First-principles data

1. Pd(NO₃)₂ (space group P2₁/c), Pd vacancy defect: DFT-HSE06 acceptor ionization energy (0/−1) 0.39 eV, (0/−1) level's depth below the conduction band minimum 3.15 eV, (−1/−2) level relative to the valence band maximum 1.90 eV, (−1/−2) level's depth below the conduction band minimum 1.64 eV
2. Ga7AlO12 (space group P-1), Mg on Al's site: r2SCAN with HSE06 band edges (remark: further charges may be stable) acceptor ionization energy (0/−1) 1.25 eV, (0/−1) level's depth below the conduction band minimum 3.13 eV